| crystal | space group | case | method | result |
|---|---|---|---|---|
| FeCuSb | P4/nmm | - | r2SCAN | isochoric heat capacity CV at T = 50 K 24.6 J/(mol K); isochoric heat capacity CV at T = 100 K 52.2 J/(mol K); isochoric heat capacity CV at T = 200 K 67.8 J/(mol K); isochoric heat capacity CV at T = 298 K 71.4 J/(mol K); isochoric heat capacity CV at T = 600 K 74.1 J/(mol K); isochoric heat capacity CV at T = 1000 K 74.4 J/(mol K) |
| monoclinic V4C2As3P | Pm | - | PBEsol+DMFT | γel 18.64 mJ/(mol K²) |
| monoclinic HfTiZr2O2 | Cm | - | PBEsol+DMFT | γel 4.956 mJ/(mol K²) |
| FeSn alloyed with Ni at 2 of 12 Fe positions | - | - | r2SCAN | excess volume relative to the pure elements -6.69 %; formation enthalpy -0.0153 eV/atom; E_hull (compound itself excluded from the hull) 0.032 eV/atom |
| Ni3P | - | (001) surface slab, thickness ~10 Å, Co replacing the outermost Ni atoms | PBEsol+DMFT | γel 16.740 mJ/(mol K²) |
| monoclinic CaBeSe2 | Cm | - | PET-OMAD-S (machine-learned potential) | min. optical phonon freq. at Γ (imag. as negative) 59.60 1/cm; αV/3 (300 K) 10.27 ppm/°C; Grüneisen parameter at 300 K 0.808; constant-pressure heat capacity at 300 K 89.72 J/(mol K); absolute entropy at 298.15 K 126.48 J/(mol K) |
| monoclinic RbPdTe | C2/m | - | r²SCAN+rVV10 | energy above hull (E_hull) 33 meV per atom; cohesive energy Ec 3.35 eV atom⁻¹; electronic DOS g(EF) 0.32 per eV per atom; bare linear specific-heat coefficient γb 2.25 mJ/(mol K²); mass density 5.48 g cm⁻³; ΔEf with SOC -0.748 eV atom⁻¹ |
| tetragonal Y2FeAu | P4/mmm | under biaxial strain of -0.75% in the (001) plane | PBEsol+DMFT | γel 12.832 mJ/(mol K²) |
| BiRuO4 | Pc | - | r2SCAN | isochoric heat capacity CV at T = 50 K 24.0 J/(mol K); isochoric heat capacity CV at T = 100 K 53.4 J/(mol K); isochoric heat capacity CV at T = 200 K 97.2 J/(mol K); isochoric heat capacity CV at T = 298 K 119.4 J/(mol K); isochoric heat capacity CV at T = 600 K 140.4 J/(mol K); isochoric heat capacity CV at T = 1000 K 146.4 J/(mol K) |
| Ni2PdAl2 | P4/mbm | - | r2SCAN | energy above hull (E_hull) 102 meV per atom; cohesive energy Ec 4.70 eV atom⁻¹; electronic DOS g(EF) 0.39 per eV per atom; bare linear specific-heat coefficient γb 4.55 mJ/(mol K²); mass density 7.32 g cm⁻³ |
| cubic Ni21Zn2B6 | Fm-3m | - | r2SCAN | energy above hull (E_hull) 0.0 meV per atom; cohesive energy Ec 5.00 eV atom⁻¹; electronic DOS g(EF) 0.57 per eV per atom; bare linear specific-heat coefficient γb 38.6 mJ/(mol K²); mass density 8.51 g cm⁻³ |
| A-site-ordered perovskite NdCu3Fe4O12 | - | - | r²SCAN+U | entropy of lattice vibrations at 50 K 12 J/(mol K); entropy of lattice vibrations at 100 K 68 J/(mol K); entropy of lattice vibrations at 200 K 214 J/(mol K); entropy of lattice vibrations at 298 K 350 J/(mol K); entropy of lattice vibrations at 600 K 650 J/(mol K); entropy of lattice vibrations at 1000 K 894 J/(mol K) |
| rhombohedral ZnPtO3 | R-3 | - | r2SCAN | entropy of lattice vibrations at 50 K 7.0 J/(mol K); entropy of lattice vibrations at 100 K 25.0 J/(mol K); entropy of lattice vibrations at 200 K 63.5 J/(mol K); entropy of lattice vibrations at 298 K 96.5 J/(mol K); entropy of lattice vibrations at 600 K 171.0 J/(mol K); entropy of lattice vibrations at 1000 K 231.5 J/(mol K) |
| monoclinic Mg2Ag2Zn | C2/m | - | r2SCAN | energy above hull (E_hull) 75 meV per atom; cohesive energy Ec 2.24 eV atom⁻¹; electronic DOS g(EF) 0.27 per eV per atom; bare linear specific-heat coefficient γb 3.15 mJ/(mol K²); mass density 6.22 g cm⁻³ |
| monoclinic CrP2 | C2/m | - | PBEsol+DMFT | γel 2.148 mJ/(mol K²) |
| orthorhombic Y3CAs | Cmcm | - | r2SCAN | energy above hull (E_hull) 30 meV per atom; cohesive energy Ec 5.52 eV atom⁻¹; electronic DOS g(EF) 0.44 per eV per atom; bare linear specific-heat coefficient γb 5.20 mJ/(mol K²); mass density 5.37 g cm⁻³ |
| monoclinic FeAsSb | P2/m | - | PBEsol+DMFT | γel 7.461 mJ/(mol K²) |
| trigonal Y2O2(CN2) | P-3m1 | - | r2SCAN | entropy of lattice vibrations at 50 K 5.6 J/(mol K); entropy of lattice vibrations at 100 K 28.0 J/(mol K); entropy of lattice vibrations at 200 K 81.2 J/(mol K); entropy of lattice vibrations at 298 K 126.7 J/(mol K); entropy of lattice vibrations at 600 K 225.4 J/(mol K); entropy of lattice vibrations at 1000 K 306.6 J/(mol K) |
| triclinic YbS2 | P-1 | - | r2SCAN | energy above hull (E_hull) 92 meV per atom; cohesive energy Ec 4.29 eV atom⁻¹; electronic DOS g(EF) 1.29 per eV per atom; bare linear specific-heat coefficient γb 9.12 mJ/(mol K²); mass density 6.19 g cm⁻³; ΔEf with SOC -1.661 eV atom⁻¹ |
| orthorhombic Zr3TiFe2As3 | Amm2 | - | PBEsol+DMFT | γel 84.033 mJ/(mol K²) |
| tetragonal TiLi | P4/nmm | - | PBEsol+DMFT | γel 5.320 mJ/(mol K²) |
| LaPt2P2 | I4/mmm | - | r2SCAN | energy above hull (E_hull) 83 meV per atom; cohesive energy Ec 5.56 eV atom⁻¹; electronic DOS g(EF) 0.17 per eV per atom; bare linear specific-heat coefficient γb 2.00 mJ/(mol K²); mass density 10.9 g cm⁻³; ΔEf with SOC -1.129 eV atom⁻¹ |
| orthorhombic La4RhZn3 | Pmm2 | - | PBEsol+DMFT | γel 16.896 mJ/(mol K²) |
| tetragonal AgRuO4 | I4_1/a | - | r2SCAN | energy above hull (E_hull) 15 meV per atom; cohesive energy Ec 4.08 eV atom⁻¹; electronic DOS g(EF) 0.41 per eV per atom; bare linear specific-heat coefficient γb 5.88 mJ/(mol K²); mass density 5.85 g cm⁻³ |